Simulation summary

Crystal; Space group; Case; Theory; Result
AsGaIn2Sb2; #115; under an applied pressure of 2 GPa; DFT-PBEsol; volume per atom 29.3 Å3/atom
nickel rhodium telluride (NiRhTe6); #148; -; DFT (r2SCAN); ΔEf -0.16 eV per atom
RbLi2(NH2)3; Cmcm; -; r2SCAN+rVV10; "size of the Li NMR quadrupolar coupling CQ 0.214 MHz; highest nuclear quadrupole resonance frequency of lithium 0.110 MHz"
lutetium indium oxide (LuInO3); #185; temperature: 600 K; DFT (r2SCAN); "Λ_median of heat-carrying phonons 50 nm; median phonon group velocity (heat-carrying modes) 2.6 km s⁻¹; median phonon lifetime (heat-carrying modes) 13 ps"